DFT results

When a sulfur monovacancy in Cs3Pr2PmS6 (space group C2/m) (4i site at (0.23, 0, 0.69), under the growth conditions most favorable for the defect) is calculated with r2SCAN+rVV10 with HSE06 band edges (remark: further charges may be stable), the formation energy with Fermi level at valence band top (charge +2) is -3.54 eV and the formation energy with Fermi level at valence band top (charge +1) is -1.57 eV. When YRh4Ge6 (space group I-42m) is calculated with r2SCAN meta-GGA, the states at the Fermi level is 0.30 per eV per atom. When TiTa2Se6 (space group C2/m) is calculated with r2SCAN+rVV10, the absorption of a small sphere in water (400 to 700 nm) is 20 μm²/μm³ and the absorption of a small sphere in water (700 to 1350 nm) is 7.0 μm²/μm³. We ran r2SCAN+rVV10 with HSE06 band edges on SrS2(112) on top of hexagonal MoS2(0001) and found that its valence offset (film less substrate) is 0.86 eV and its conduction offset (film less substrate) is 1.79 eV. When MnScN2 (space group I41/amd) is calculated with HSE06 hybrid DFT, the magnetic moment is 0.00 μB/atom. When Nb2CoB2 (space group P4/mbm) is calculated with r2SCAN meta-GGA, the magnetic moment is 0.41 μB/atom. When Cs2Cu3Se4 (space group Ibam) is calculated with r2SCAN meta-GGA, the density is 5.33 g/cm³, the cohesive energy is 3.20 eV/atom and the states at Fermi level is 0.908 per eV per atom. When MgPtCuIn (space group F-43m) is calculated with r2SCAN meta-GGA, the wavelength (dip in reflectance) is 550 nm and the reflectance (dip in reflectance) is 38 %. We ran r2SCAN meta-GGA on Sr3Zn2Sn4 (space group C2/m) and found that its states at Fermi level with spin-orbit coupling is 0.24 per eV per atom. We ran r2SCAN+rVV10 on TiAsTe4 (space group C2/m) and found that its wavelength (dip in reflectance) is 600 nm and its reflectance (dip in reflectance) is 45 %. We ran r2SCAN+rVV10 on alpha-bismuth tetratitanate and found that its shear modulus is 70 GPa and its Young's modulus is 178 GPa. We ran GGA-PBEsol on NiTaNb2W4 (space group C2/m) (ε_biax = -1% in the (001) plane) and found that its density of states within about 0.2 eV of the Fermi level is 0.788 states/eV per atom, its energy relative to the unstrained cell is 4.032 meV/atom and its mean in-plane stress, positive in tension is -4.101 GPa. We ran OFR2 on zinc-blende GaSb (space group F-43m) and found that its formation energy is -0.18 eV/atom. Experimentally, it has a formation enthalpy of -41.8 kJ/mol (298 K). When K3AuGe4 (space group Pmmn) is calculated with r2SCAN with spin–orbit coupling (remark: The undoped crystal's own electrons and holes change the coefficient by 10 μV/K or more up to 10¹⁸ per cm³ at 900 K, and the second set's often at heavier doping and lower temperature too. Those values hang on the gap, and on giving electrons and holes the same relaxation time. r2SCAN usually makes a gap too narrow. HSE06 gives these bands a gap of 1.13 eV), the undoped Seebeck coefficient (a, 600 K) is -475 μV/K, the undoped Seebeck coefficient (a, 900 K) is -322 μV/K, the undoped Seebeck coefficient (b, 600 K) is -869 μV/K, the undoped Seebeck coefficient (b, 900 K) is -622 μV/K, the undoped Seebeck coefficient (c, 600 K) is 328 μV/K and the undoped Seebeck coefficient (c, 900 K) is 252 μV/K. We ran r2SCAN+rVV10 on the (100) surface of C20H26CoF8N4O10 (space group P-1) (ending in H over H (out of OH), C, CH, half a plane of H, N, C (out of CH2), N (out of CN), H, half a plane of C4H4, C (out of CN), 2 H (out of CH2), half a plane of H, H, 2 H, O (out of OH), 2 O and F) and found that its moment within spheres of topmost atoms (Co) is 2.60 μB. When Ta2NbRu3 (space group Pmma) is calculated with r2SCAN, from the Fermi surface, the mean plasma frequency is 4.30 eV. We ran HSE06 hybrid DFT on Ca2RuO5 (space group P212121) and found that its formation energy is -1.94 eV/atom. We ran r2SCAN meta-GGA on alpha-WB (space group I41/amd) and found that its rms displacement at 298 K (W, c) is 0.042 Å, its rms displacement at 298 K (W, perpendicular to c) is 0.045 Å, its rms displacement at 298 K (B, c) is 0.067 Å and its rms displacement at 298 K (B, perpendicular to c) is 0.059 Å. When sulfur at the phosphorus position in CdSnPAs (space group P1) (1 in every 10 substituted) is calculated with r2SCAN meta-GGA (remark: doubtful), the substitution energy is -0.05 eV. When La8Rh5Ag (space group I-4) is calculated with r2SCAN meta-GGA, the elastic constant (C16) is -0.8 GPa. When NaFeMo2O8 (sodium iron double molybdate) (space group C2/c) (at 300 kelvin) is calculated with r2SCAN+U, the lattice thermal conductivity within one 100 nm grain (c) is 0.84 W/(m K). When the olivine-type Ca2GeS4 (100) surface is calculated with r2SCAN meta-GGA, the surface energy is 0.58 J/m2. When BaAu4Sn (space group Cmcm) is calculated with r2SCAN meta-GGA, the resistivity times mean free path along worst axis is 36.5 ×10⁻¹⁶ Ω m². When HfTi5C6 (space group P-3m1) is calculated with PET-OMat-S (machine-learned potential), the bulk modulus is 240 GPa.